Calculated properties

Task: estimate the r2SCAN result for Sr2Rh4InAs3 (space group P-4m2).
Answer: distance to the convex hull 73 meV/atom, cohesive energy 4.41 eV per atom, D(E_F) 0.44 per eV per atom, band value of the electronic specific heat coefficient 10.3 mJ/(mol K²) and density ρ 7.98 g/cc

Task: estimate the r2SCAN result for Ba3Pd3Au (space group C2/m).
Answer: distance to the convex hull 56 meV/atom, cohesive energy 3.74 eV per atom, D(E_F) 0.30 per eV per atom, band value of the electronic specific heat coefficient 4.97 mJ/(mol K²), density ρ 7.47 g/cc and energy of formation including the spin-orbit interaction -0.614 eV per atom

Task: estimate the r2SCAN result for Ti5Fe4Sb4 (space group R3m).
Answer: distance to the convex hull 102 meV/atom, cohesive energy 4.32 eV per atom, D(E_F) 0.39 per eV per atom, band value of the electronic specific heat coefficient 12.1 mJ/(mol K²), density ρ 7.18 g/cc and energy of formation including the spin-orbit interaction -0.295 eV per atom

Q: What does r2SCAN give for FeNi (space group I41/amd)?
A: The distance to the convex hull is 47 meV/atom, the cohesive energy is 4.72 eV per atom, the D(E_F) is 0.83 per eV per atom, the band value of the electronic specific heat coefficient is 3.90 mJ/(mol K²) and the density ρ is 8.44 g/cc.
When FeNi (tetrataenite, P4/mmm) is measured, the density is 8.275 g/cm³ (calculated from cell).

Task: estimate the r2SCAN result for TiSb (space group P63/mmc).
Answer: distance to the convex hull 57 meV/atom, cohesive energy 4.12 eV per atom, D(E_F) 0.49 per eV per atom, band value of the electronic specific heat coefficient 2.32 mJ/(mol K²), density ρ 6.45 g/cc and energy of formation including the spin-orbit interaction -0.510 eV per atom

Task: estimate the r2SCAN result for ZrNbMo2 (space group P4/mmm).
Answer: distance to the convex hull 109 meV/atom, cohesive energy 5.85 eV per atom, D(E_F) 1.07 per eV per atom, band value of the electronic specific heat coefficient 10.12 mJ/(mol K²) and density ρ 8.88 g/cc

Task: estimate the PBEsol+DMFT result for La4Ni4Ge2AsP (space group Imm2).
Answer: electronic specific-heat coefficient γ 16.79 mJ/(mol K²)

Task: estimate the r2SCAN result for Co13Ga9 (space group C2/m).
Answer: distance to the convex hull 46 meV/atom, cohesive energy 4.06 eV per atom, D(E_F) 0.58 per eV per atom, band value of the electronic specific heat coefficient 30.1 mJ/(mol K²) and density ρ 8.63 g/cc

Q: What does r²SCAN+rVV10 give for BiAsO3 (space group P21/c)?
A: The heat capacity at constant volume (50 K) is 27.0 J/(mol K), the heat capacity at constant volume (100 K) is 52.0 J/(mol K), the heat capacity at constant volume (200 K) is 82.5 J/(mol K), the heat capacity at constant volume (298 K) is 99.5 J/(mol K), the heat capacity at constant volume (600 K) is 117.0 J/(mol K) and the heat capacity at constant volume (1000 K) is 121.5 J/(mol K).

Task: estimate the PBEsol+DMFT result for Cr3Sn (space group Pm-3n).
Answer: electronic specific-heat coefficient γ 13.252 mJ/(mol K²)

Task: estimate the PBEsol+DMFT result for Mo2V2STe7 (space group P3m1) (+1% uniaxial strain along [0001], other dimensions held).
Answer: electronic specific-heat coefficient γ 47.11 mJ/(mol K²)

Q: What does r2SCAN give for CoN (space group F-43m)?
A: The vibrational contribution to the entropy at 50 K is 2.6 J/(mol K), the vibrational contribution to the entropy at 100 K is 10.4 J/(mol K), the vibrational contribution to the entropy at 200 K is 25.8 J/(mol K), the vibrational contribution to the entropy at 298 K is 39.2 J/(mol K), the vibrational contribution to the entropy at 600 K is 68.8 J/(mol K) and the vibrational contribution to the entropy at 1000 K is 93.0 J/(mol K).

Task: estimate the r2SCAN result for La2MgNbO6 (space group P21/c).
Answer: vibrational contribution to the entropy at 50 K 15 J/(mol K), vibrational contribution to the entropy at 100 K 55 J/(mol K), vibrational contribution to the entropy at 200 K 143 J/(mol K), vibrational contribution to the entropy at 298 K 217 J/(mol K), vibrational contribution to the entropy at 600 K 372 J/(mol K) and vibrational contribution to the entropy at 1000 K 495 J/(mol K)

Q: What does PBEsol+DMFT give for W3Mn (space group Fm-3m)?
A: The electronic specific-heat coefficient γ is 15.472 mJ/(mol K²).

Task: estimate the PBEsol+DMFT result for TiPtSSe3 (space group P3m1).
Answer: electronic specific-heat coefficient γ 1.710 mJ/(mol K²)

Task: estimate the PBEsol+DMFT result for La2NiPtGa4Al8 (space group I4/mmm).
Answer: electronic specific-heat coefficient γ 8.30 mJ/(mol K²)

Q: What does r2SCAN give for Ta4Mo3Rh (space group Pmmm)?
A: The distance to the convex hull is 10 meV/atom, the cohesive energy is 7.08 eV per atom, the D(E_F) is 0.59 per eV per atom, the band value of the electronic specific heat coefficient is 11.20 mJ/(mol K²), the density ρ is 14.08 g/cc and the energy of formation including the spin-orbit interaction is -0.317 eV per atom.

Task: estimate the r²SCAN+rVV10 result for Zr0.54Hf0.46O2 glass (remark: a learned potential made the glass).
Answer: vibrational entropy S_vib at 300 K 2.35 k_B per atom and zero-point energy 67.9 meV/atom

Q: What does r2SCAN give for Ni2AuSn (space group Pmmn)?
A: The distance to the convex hull is 76 meV/atom, the cohesive energy is 4.06 eV per atom, the D(E_F) is 0.51 per eV per atom, the band value of the electronic specific heat coefficient is 4.80 mJ/(mol K²), the density ρ is 12.46 g/cc and the energy of formation including the spin-orbit interaction is -0.068 eV per atom.

Q: What does PET-OMat, harmonic, on a structure that the potential relaxed and DFT didn't give for CaNiIn2O5 (space group C2/m)?
A: The upper-to-lower edge frequency ratio of the lowest phonon band gap (machine-learning potential, 1 if no gap) is 1, the ZPE (MLIP) is 54.2 meV/atom and the S_vib (298 K, MLIP) is 199.8 J/(mol K).

Q: What does r2SCAN give for Hf2Be17 (space group P63/mmc)?
A: The distance to the convex hull is 0.0 meV/atom, the cohesive energy is 4.31 eV per atom, the D(E_F) is 0.13 per eV per atom, the band value of the electronic specific heat coefficient is 6.1 mJ/(mol K²), the density ρ is 4.83 g/cc and the energy of formation including the spin-orbit interaction is -0.243 eV per atom.
Experimentally, Hf2Be17 (phase not stated) has a density of 4.78 g/cm³ (X-ray).

Q: What does r²SCAN+rVV10 give for Bi6TeO12 (space group R-3)?
A: The vibrational contribution to the entropy at 50 K is 61 J/(mol K), the vibrational contribution to the entropy at 100 K is 167 J/(mol K), the vibrational contribution to the entropy at 200 K is 359 J/(mol K), the vibrational contribution to the entropy at 298 K is 505 J/(mol K), the vibrational contribution to the entropy at 600 K is 804 J/(mol K) and the vibrational contribution to the entropy at 1000 K is 1039 J/(mol K).

Q: What does PBEsol+DMFT give for Ru3GaGe2 (space group P-6m2)?
A: The electronic specific-heat coefficient γ is 36.150 mJ/(mol K²).

Q: What does r2SCAN give for La2NiCu3Ge4 (space group P-4m2)?
A: The distance to the convex hull is 50 meV/atom, the cohesive energy is 4.56 eV per atom, the D(E_F) is 0.45 per eV per atom, the band value of the electronic specific heat coefficient is 10.6 mJ/(mol K²) and the density ρ is 7.60 g/cc.